Computed values

Calculations on holes in Cd4OF6 [P42/nmc] with r2SCAN + SOC (remark: The holes are so heavy that they may hop rather than move in bands, which the calculation assumes) yield a Seebeck coefficient α for a doping density of 1e+18/cm³ at 900 K of 866 uV/K, a Seebeck coefficient α for a doping density of 1e+19/cm³ at 900 K of 668 uV/K, a Seebeck coefficient α for a doping density of 1e+20/cm³ at 900 K of 469 uV/K and a Seebeck coefficient α for a doping density of 1e+21/cm³ at 900 K of 270 uV/K.
With r2SCAN + SOC, we obtain for holes in HfSnO4 [I41md] a Seebeck coefficient α for a doping density of 1e+18/cm³ at 900 K of 717 uV/K, a Seebeck coefficient α for a doping density of 1e+19/cm³ at 900 K of 519 uV/K, a Seebeck coefficient α for a doping density of 1e+20/cm³ at 900 K of 323 uV/K and a Seebeck coefficient α for a doping density of 1e+21/cm³ at 900 K of 147 uV/K.
Calculations on holes in silver permanganate (AgMnO4) [P21/c] with HSE06 + SOC yield a Seebeck coefficient α for a doping density of 1e+18/cm³ at 900 K of 736 uV/K, a Seebeck coefficient α for a doping density of 1e+19/cm³ at 900 K of 558 uV/K, a Seebeck coefficient α for a doping density of 1e+20/cm³ at 900 K of 361 uV/K and a Seebeck coefficient α for a doping density of 1e+21/cm³ at 900 K of 167 uV/K.
Calculations on holes in TiPO4F [C2/c] with HSE06 + SOC yield a Seebeck coefficient α for a doping density of 1e+18/cm³ at 900 K of 856 uV/K, a Seebeck coefficient α for a doping density of 1e+19/cm³ at 900 K of 658 uV/K, a Seebeck coefficient α for a doping density of 1e+20/cm³ at 900 K of 459 uV/K and a Seebeck coefficient α for a doping density of 1e+21/cm³ at 900 K of 262 uV/K.